Computed values

| formula | symmetry | functional | result |
|---|---|---|---|
| Ir₂Al₅ intermetallic | P6₃/mmc | r²SCAN | minimum Ir–Al interatomic distance 2.47 Å; nearest-neighbour spacing d(Al–Al) 2.66 Å |
| La₃Au₄Zn₄ intermetallic | Immm | r²SCAN | minimum Au–Zn interatomic distance 2.58 Å; minimum La–Au interatomic distance 3.24 Å |
| Zr₆As₂N | C2/m | r²SCAN | minimum Zr–N interatomic distance 2.25 Å; minimum Zr–As interatomic distance 2.74 Å |
| sodium cadmium molybdenum fluoride NaCd₂MoF₈ | Cmmm | r2SCAN+U | minimum Mo–F interatomic distance 2.06 Å; minimum Na–F interatomic distance 2.17 Å; minimum Cd–F interatomic distance 2.19 Å |
| NiCu₂Al₆ intermetallic | Immm | r²SCAN | minimum Ni–Al interatomic distance 2.42 Å; minimum Cu–Al interatomic distance 2.48 Å |
| CoNi₄Ru intermetallic | C2/m | r²SCAN | nearest-neighbour spacing d(Ni–Ni) 2.46 Å; minimum Co–Ni interatomic distance 2.48 Å; minimum Co–Ru interatomic distance 2.51 Å |
| CsTl2RhF6 | P21/c | r²SCAN | minimum Rh–F interatomic distance 1.99 Å; minimum Tl–F interatomic distance 2.65 Å; minimum Cs–F interatomic distance 2.89 Å |
| La6As5S | C2/m | r2SCAN+rVV10 | minimum La–As interatomic distance 3.06 Å; minimum La–S interatomic distance 3.06 Å |
| calcium indium sulfide Ca₂InS₄ | P1̄ | r²SCAN | nearest-neighbour spacing d(S–S) 2.12 Å; minimum In–S interatomic distance 2.42 Å; minimum Ca–S interatomic distance 2.73 Å |
| Ti₃Nb₂Mo₂ intermetallic | C2/m | r²SCAN | minimum Ti–Mo interatomic distance 2.70 Å; minimum Nb–Mo interatomic distance 2.77 Å |
| Mg3ZrNi8 | P3m1 | r²SCAN | nearest-neighbour spacing d(Ni–Ni) 2.37 Å; minimum Mg–Ni interatomic distance 2.73 Å; minimum Zr–Ni interatomic distance 2.77 Å |
| manganese cobalt copper nitride MnCo₂CuN | P4/mmm | r²SCAN | minimum Co–N interatomic distance 1.86 Å; minimum Mn–N interatomic distance 1.95 Å; minimum Mn–Cu interatomic distance 2.64 Å |
| Ba3MgPtO6 | R-3c | r²SCAN | minimum Pt–O interatomic distance 2.05 Å; minimum Mg–O interatomic distance 2.18 Å; minimum Ba–O interatomic distance 2.62 Å |
| Th₄P₃S | R3̄m | r²SCAN | minimum Th–P interatomic distance 2.89 Å; minimum Th–S interatomic distance 2.92 Å |
| C6H17Ag2N3O5S2 | P21 | r2SCAN+rVV10 | minimum O–H interatomic distance 0.98 Å; minimum N–H interatomic distance 1.02 Å; minimum C–H interatomic distance 1.09 Å; minimum C–O interatomic distance 1.25 Å; minimum C–S interatomic distance 1.83 Å; minimum Ag–N interatomic distance 2.32 Å |
| strontium rhodium palladium germanide SrRhPdGe₂ | P4/nmm | r²SCAN | minimum Rh–Ge interatomic distance 2.48 Å; minimum Pd–Ge interatomic distance 2.56 Å; minimum Sr–Pd interatomic distance 3.25 Å |